First-principles data

Q: What does r2SCAN give for Na2In2(HPO4)4·H2O (P-1)?
A: The formation energy per atom is -1.98 eV per atom.